According to r2SCAN+rVV10, LaGdH2Cl4 (space group P-6m2) has a Curie Weiss temperature of -19 K.